Calculated properties

- Na₂AlFeO₄ (P2/m, #10): PBEsol unit cell volume 80.13 Å³, number of formula units Z 1
- CsNaOsO₄ (I-4, #82): HISS+SOC unit cell volume (Z = 2) 330.2 Å³
- KCdBiBr6 (P312): WC unit cell volume (9 atoms) 307.0 Å³
- Ga₂SeS (P3m1, #156): vdW-DF2 unit cell volume 208.7 Å³, number of formula units Z 2, volume per atom 26.09 Å³